Formula  Symmetry  System  Functional  Result  experimental value
BaPdO3  C2/m  -  DFT-r2SCAN  hole effective mass along [100] 3.0 mₑ; effective hole mass parallel to b 5.1 mₑ; out-of-plane hole effective mass (⊥ ab) 5.5 mₑ  -
NdRhGe  Pnma  -  DFT-r2SCAN  unscreened Drude plasma energy 2.61 eV; lowest unscreened intraband plasma energy over electric-field directions 2.38 eV; ħω of the lowest plasmon 15.69 eV; percentage of solar radiation absorbed by an opaque slab 49 %; fraction of daylight transmitted by a 10-nm-thick film 26 %; hyperbolic bandwidth 0.00 eV  -
RbMo2O2F9  P2/c  -  r2SCAN+rVV10  number of electrons in occupied 4p states per Rb atom 6.0; band center ε_4p − E_VBM of occupied Rb states -5.97 eV; number of electrons in occupied 4d states per Mo atom 3.1; band center ε_4d − E_VBM of occupied Mo states -3.51 eV; number of electrons in occupied 2p states per O atom 4.4; band center ε_2p − E_VBM of occupied O states -1.03 eV  -
Ba2PuS6  P4_2/nmc  -  r2SCAN+rVV10  energy separation to the next valence band of the same spin 0.00 eV  -
K2SiAs2  Ibam  -  HSE06 + SOC  thermopower S (undoped, T = 900 K) -198 μV K⁻¹  -
Hf2Au2InGa  R3m  m/n superlattice, m = 1, n = 1  DFT-PBEsol  average volume per atom 21 Å3/atom  -
PbAcO2Cl  I4mm  -  r2SCAN+rVV10  number of electrons in occupied 5f states per Ac atom 0.5; band center ε_5f − E_VBM of occupied Ac states -2.19 eV; number of electrons in occupied 2p states per O atom 4.8; band center ε_2p − E_VBM of occupied O states -1.57 eV; number of electrons in occupied 3p states per Cl atom 5.4; band center ε_3p − E_VBM of occupied Cl states -2.69 eV  -
Ba3SrP2N6  P-3m1  -  DFT-HSE06  theoretical Eg 1.7 eV  -
Mg2Pd8Al  C2/m  -  DFT-r2SCAN  number of electrons in occupied 4d states per Pd atom 9.5; palladium 4d band centre (filled states only, Fermi level at zero) -2.69 eV; number of electrons in occupied 3p states per Al atom 2.0; aluminum 3p band centre (filled states only, Fermi level at zero) -3.82 eV  -
cubic TiS2  -  -  DFT-PBEsol  enthalpy of formation -1.3 eV atom⁻¹  TiS2 (A (low-temperature solid), P-3m1): formation enthalpy -407.1 kJ/mol (298 K)
wurtzite AlN  -  Y-for-Al substitution adjacent to a Hf-for-Al substitution (YAl–HfAl)  PBE0  association energy (Hf_Al^{+1} + Y_Al^{0} → (Hf_Al-Y_Al)^{+1}, > 0 is attractive) 0.00 eV; association energy (Hf_Al^{0} + Y_Al^{0} → (Hf_Al-Y_Al)^{0}, > 0 is attractive) 0.41 eV; association energy (Hf_Al^{-1} + Y_Al^{0} → (Hf_Al-Y_Al)^{-1}, > 0 is attractive) 0.68 eV  -
Y3ScSi2C  Immm  -  DFT-r2SCAN  C-site Vzz 1.15 ×10²¹ V/m²; carbon electric field gradient (EFG) asymmetry parameter 0.11  -
SnPt2SeS2  C2/m  -  r2SCAN+rVV10  enthalpy of formation -0.5 eV atom⁻¹  -
YMoFe11  Imm2  -  r2SCAN + SOC  m_orb(Y) for M ∥ c -0.003 μB; orbital magnetic moment of yttrium with spins along the b axis -0.004 μB  -
Cs2NaBP2  C2/m  -  r2SCAN+rVV10  first-neighbor distance r(B–P) 1.77 Å; first-neighbor distance r(Na–P) 2.90 Å; first-neighbor distance r(Cs–B) 3.36 Å  -
YRhGa4  Pmma  -  DFT-r2SCAN  ⟨ε2^inter⟩ (800–2500 nm) 27  -
Cu2InScO4  P2/m  with the lattice vectors of Cu2InAlO4  DFT-HSE06  theoretical direct band gap 3.251 eV  -
TiTa2W5  I4/mmm  Sc-for-Ti substitution (ScTi), 1/4 substitution  DFT-HSE06  average DOS within approximately ±0.4 eV of the Fermi level 0.742 states/eV per atom  -
CdSiP2  I-42d  -  optB86b-vdW  theoretical smallest direct gap 1.37 eV  smallest direct gap 2.75 eV (chalcopyrite, 300 K, electroreflectance)
CaLa2Pd9  P4/mmm  -  DFT-r2SCAN  average atomic basin volume of calcium from Bader analysis 11.6 Å^3; average atomic basin volume of lanthanum from Bader analysis 17.9 Å^3; average atomic basin volume of palladium from Bader analysis 18.8 Å^3  -
Mg2Ir2Ge  Immm  -  r2SCAN, from the Fermi surface  directionally averaged Drude plasma energy 5.53 eV  -
MgBiO3  R-3  +1% biaxial strain in the (10-10) plane  MACE-MPA-0 (machine-learned potential)  frequency of the lowest Γ-point optical mode (negative values denote imaginary frequencies) 88.89 1/cm  -
SrZrP2  R3m  -  DFT-r2SCAN  ⟨q_Bader⟩(Sr) 1.39 e; ⟨q_Bader⟩(Zr) 1.92 e; ⟨q_Bader⟩(P) -1.66 e  -
Y5Sn2Ge2  Cmce  -  DFT-r2SCAN  stiffness coefficient c11 151 GPa; stiffness coefficient c12 31.5 GPa; stiffness coefficient c13 31.2 GPa; stiffness coefficient c22 114 GPa; stiffness coefficient c23 34.4 GPa; stiffness coefficient c33 117 GPa  -